Calculations on TaWVC3 (R3) with PET-OMAD-S (machine-learned potential) yield a lowest zone-center optical phonon frequency (negative if imaginary) of 191.5 cm-1.
Calculations on monoclinic GaNbO4 (gallium orthoniobate) (C2/m, monoclinic) with HSE06+BSE yield a binding energy of the lowest zero-momentum exciton of 1.003 eV, a lowest dipole-allowed exciton energy of 4.669 eV and a 589 nm refractive index with excitonic contributions included of 2.154.
With r2SCAN+rVV10, we obtain for the Mössbauer signal from 237Np nuclei in monoclinic NpPb2Cs3S6 (C2/m, monoclinic) an isomeric shift of Np referred to NpAl2 of -19 mm/s.
Calculations on monoclinic CuCdSe2O6 (P2_1/c, monoclinic) with optB86b-vdW (remark: in its own antiferromagnetic order) yield a net magnetization of 0.00 Bohr magnetons per atom.
With HSE06, we obtain for Rb2CuAsCl6 (Fm-3m) a theoretical bandgap energy of 1.46 eV.
Calculations on FeV(PO4)2F2 (P-1) with r2SCAN+U yield an E_hull of 41 meV per atom and a mass density of 3.42 g/cm^3.
Calculations on cubic SnRhTiLi (F-43m, cubic) with r2SCAN yield a ΔH_f of -0.72 eV atom⁻¹.
Calculations on mobile electrons in orthorhombic Ta3NaN5 (Cmcm, orthorhombic) with r2SCAN with spin–orbit coupling (remark: The undoped crystal's own electrons and holes change the coefficient by 10 μV/K or more up to 10²¹ per cm³ at 300 K, up to 10²¹ at 600 K and up to 10²¹ at 900 K, and the second set's often at heavier doping and lower temperature too. Those values, of which some even have their sign reversed, hang on the overlap, and on giving electrons and holes the same relaxation time. r2SCAN can close a real gap. HSE06 gives these bands no gap) yield a 300 K Seebeck coefficient when doped to 1e+18 carriers per cubic centimeter of 6 μV K⁻¹, a 300 K Seebeck coefficient when doped to 1e+19 carriers per cubic centimeter of 6 μV K⁻¹, a 300 K Seebeck coefficient when doped to 1e+20 carriers per cubic centimeter of 6 μV K⁻¹ and a 300 K Seebeck coefficient when doped to 1e+21 carriers per cubic centimeter of 9 μV K⁻¹.